Simulation summary

compound; symmetry; system; functional; remark; mean electron effective mass [m_e]
InGaAl5P7; R3m; +2% biaxial strain in the (0001) plane, other dimensions held; PBEsol; -; 0.35
Rb2ZrBr6; Fm-3m; -; r2SCAN; doubtful; 1.64
AcFeHfO5; C2/c; -; r²SCAN+U; -; 29.00
Na4SO5; I4; -; r2SCAN; -; 0.54
TiSiC2; P3m1; -; PBEsol; doubtful; 0.25
GeHf2C3; P3m1; -; r2SCAN; doubtful; 0.67
RbKLiAlF6; R-3m; -; r2SCAN; -; 0.54
InGaS3; Cmc2_1; -1.2% biaxial strain in the (010) plane; r²SCAN+D3(BJ); -; 0.26
Rb3Pm(BO3)2; P-3m1; -; r2SCAN; -; 0.55
K3SbO4; P-43n; -1.5% biaxial strain in the (001) plane; BLYP+D3; -; 0.49
(VO)2(SeO3)3; P2_1/c; -; r2SCAN; -; 11.00
C16H11N2OP; P-1; -; r²SCAN+rVV10; -; 7.50
ordered Ge0.5Si2Sn0.5C2; I-4; -; optB88-vdW; -; 0.30
Rb2PbSb2; Ibam; -; PBEsol; doubtful: the gap is so narrow that the bands may be inverted; 1.06
Ac2AlVO6; C2/m; -; r²SCAN+U; -; 2.00
C7H6Cl4N2O2; Cc; at 2 GPa; r²SCAN+D3(BJ); -; 3.10